Computed values

formula  symmetry  functional  result  expt.
tetragonal Fe2TeCl2  I-4m2, no. 119  r2SCAN+U+rVV10  volumetric mass density 4.00 g cm⁻³  -
FeOF  Pmn21  r2SCAN+U+rVV10  volumetric mass density 4.59 g cm⁻³; formation energy ΔE_cp relative to the most competing phases 9 meV per atom  FeOF (rutile, P42/mnm): density = 4.58 g/cm³ (X-ray density, X-ray cell)